PBE+D3(BJ) run on hafnium titanium iodide HfTiI₈ (P2, monoclinic) finished: unit cell volume = 381.2 Å³, number of formula units Z = 1, volume per atom = 38.12 Å³
revPBE run on Al₂GaB₃N₃P₃ (P31m, trigonal) finished: unit cell volume = 144.1 Å³, number of formula units Z = 1
DFT (r2SCAN) run on lithium silver gold fluoride Li₇Ag₃₂AuF₄₀ (P4, tetragonal) finished: unit cell volume (Z = 1) = 1040 Å³
hybrid DFT (HSE06) run on RbPbCl3 (I4/mcm) finished: unit cell volume (Z = 4) = 694.2 Å³
DFT (r2SCAN) run on In₄Ga₂As₅P (Cm, monoclinic) finished: unit cell volume (Z = 2) = 623.7 Å³
DFT (PBE) run on GeO₂ (germanium dioxide) (P6₄22, hexagonal) finished: unit cell volume (Z = 3) = 151.9 Å³, volume per atom = 16.88 Å³
DFT (r2SCAN) run on ScSb (scandium antimonide) (Pm3̄m, cubic) finished: unit cell volume (2 atoms) = 47.64 Å³
DFT (r2SCAN) run on La2Au6Ge3 (P-62m) finished: unit cell volume = 235.9 Å³, number of atoms in the cell = 11
DFT (PBE) run on fluorite-type SnO2 (Fm-3m) finished: unit cell volume = 134.9 Å³, number of formula units Z = 4
DFT (r2SCAN) run on intermetallic VFeRu (P3̄m1, trigonal) finished: unit cell volume = 77.76 Å³, number of formula units Z = 2
HISS run on anti-NiAs-type niobium nitride finished: unit cell volume = 41.48 Å³, number of formula units Z = 2
MACE-MPA-0 (machine-learned potential) run on MoO3 (Pm-3m) finished: unit cell volume (4 atoms) = 57.03 Å³